DFT results

Formula; Space group; Theory; Spin-orbit-induced spin splitting in the valence band [meV]; Spin-splitting parameter α of the valence band [eV Å]; Magnitude of the conduction-band spin splitting [meV]; Spin-splitting coefficient α for conduction electrons [eV Å]
W2Sr3O9; C2/c; r2SCAN with spin–orbit coupling; 0.00; 0.00; 0.00; 0.00